DFT results

MnTmGe (P6̄2m, hexagonal) / r2SCAN meta-GGA / reflectance (450 nm) 43 % / reflectance (550 nm) 49 % / reflectance (633 nm) 47 % / reflectance (650 nm) 47 %